Computed values

Within r2SCAN, Ag6Au5 (C2/m) is found to have an unscreened Drude plasma energy of 6.90 eV, a lowest of the three principal unscreened plasma energies of 5.60 eV, a −ε1/ε2 at 633 nm of 2.3, a solar absorptivity of the opaque material of 22 %, a daylight transmittance of a 10 nm film of 49 % and a width of the energy range where the principal components of Re ε differ in sign of 0.00 eV.
La4Ni2Ag (Cmcm) was studied in r2SCAN, where its unscreened Drude plasma energy equals 2.44 eV, its lowest of the three principal unscreened plasma energies equals 1.97 eV, its energy of the lowest plasmon mode equals 11.20 eV, its −ε1/ε2 at 633 nm equals 0.41, its solar absorptivity of the opaque material equals 37 % and its daylight transmittance of a 10 nm film equals 33 %.
Within r2SCAN+rVV10, Bi2AsS (R-3m) is found to have an unscreened Drude plasma energy of 6.77 eV, a lowest of the three principal unscreened plasma energies of 5.79 eV, an energy of the lowest plasmon mode of 7.16 eV, a −ε1/ε2 at 633 nm of 0.52, a solar absorptivity of the opaque material of 25 % and a daylight transmittance of a 10 nm film of 8 %.
La8Cu2Au (C2/m) was studied in r2SCAN, where its unscreened Drude plasma energy equals 2.49 eV, its lowest of the three principal unscreened plasma energies equals 2.01 eV, its energy of the lowest plasmon mode equals 10.62 eV, its −ε1/ε2 at 633 nm equals 0.54, its solar absorptivity of the opaque material equals 33 % and its daylight transmittance of a 10 nm film equals 22 %.
Ca4Al3Si (Pmm2) was studied in r2SCAN, where its unscreened Drude plasma energy equals 3.18 eV, its lowest of the three principal unscreened plasma energies equals 2.07 eV, its energy of the lowest plasmon mode equals 11.91 eV, its −ε1/ε2 at 633 nm equals 0.23, its solar absorptivity of the opaque material equals 50 % and its daylight transmittance of a 10 nm film equals 36 %.
Within r2SCAN, HoAgSn (P6_3mc) is found to have an unscreened Drude plasma energy of 1.97 eV, a lowest of the three principal unscreened plasma energies of 1.37 eV, an energy of the lowest plasmon mode of 13.14 eV, a solar absorptivity of the opaque material of 50 %, a daylight transmittance of a 10 nm film of 17 % and a width of the energy range where the principal components of Re ε differ in sign of 0.01 eV.
Sr3Ir2Ge4 (C2/m) was studied in r2SCAN, where its unscreened Drude plasma energy equals 2.78 eV, its lowest of the three principal unscreened plasma energies equals 2.30 eV, its energy of the lowest plasmon mode equals 13.36 eV, its solar absorptivity of the opaque material equals 53 %, its daylight transmittance of a 10 nm film equals 34 % and its width of the energy range where the principal components of Re ε differ in sign equals 0.00 eV.
Pt2NiGe (I4/mcm) was studied in r2SCAN, where its unscreened Drude plasma energy equals 1.65 eV, its lowest of the three principal unscreened plasma energies equals 1.35 eV, its energy of the lowest plasmon mode equals 15.99 eV, its solar absorptivity of the opaque material equals 39 %, its daylight transmittance of a 10 nm film equals 11 % and its width of the energy range where the principal components of Re ε differ in sign equals 0.00 eV.
Pd7SbTe2 (I4/mmm) was studied in r2SCAN, where its unscreened Drude plasma energy equals 4.76 eV, its lowest of the three principal unscreened plasma energies equals 3.49 eV, its energy of the lowest plasmon mode equals 15.02 eV, its −ε1/ε2 at 633 nm equals 0.61, its solar absorptivity of the opaque material equals 38 % and its daylight transmittance of a 10 nm film equals 48 %.
Within r2SCAN, NiPdTe3 (Pm) is found to have an unscreened Drude plasma energy of 3.64 eV, a lowest of the three principal unscreened plasma energies of 2.60 eV, an energy of the lowest plasmon mode of 17.32 eV, a −ε1/ε2 at 633 nm of 0.58, a solar absorptivity of the opaque material of 35 % and a daylight transmittance of a 10 nm film of 26 %.
BaAgIn2 (R3m) was studied in r2SCAN, where its unscreened Drude plasma energy equals 4.29 eV, its lowest of the three principal unscreened plasma energies equals 3.16 eV, its energy of the lowest plasmon mode equals 9.28 eV, its −ε1/ε2 at 633 nm equals 0.27, its solar absorptivity of the opaque material equals 46 % and its daylight transmittance of a 10 nm film equals 38 %.
Within r2SCAN, Ca2ZrPd9 (P4/mmm) is found to have an unscreened Drude plasma energy of 3.63 eV, an energy of the lowest plasmon mode of 9.10 eV, a solar absorptivity of the opaque material of 47 %, a daylight transmittance of a 10 nm film of 17 %, a width of the energy range where the principal components of Re ε differ in sign of 0.00 eV and an absorptive part ε2 of the interband dielectric function averaged from 800 to 2500 nm of 21.